Computed values

RhRu (I41/amd, no. 141) by r2SCAN => ρ(300 K) 10 μΩ cm
MoW5 (P4/mmm, no. 123) by r2SCAN => ρ(300 K) 5 μΩ cm